{"compound": "Y2Ag3Cd3", "space_group": "R3m", "method": "DFT-r2SCAN", "formation energy from the elements [eV/atom]": -0.30}
{"compound": "LiNpVO6", "space_group": "P-1", "method": "DFT-r2SCAN", "formation energy from the elements [eV/atom]": -2.75}
{"compound": "La2H2TeF2", "space_group": "R-3m", "method": "DFT-HSE06", "formation energy from the elements [eV/atom]": -2.35}
{"compound": "Cu7AuP16", "space_group": "P1", "method": "DFT-r2SCAN", "formation energy from the elements [eV/atom]": -0.15}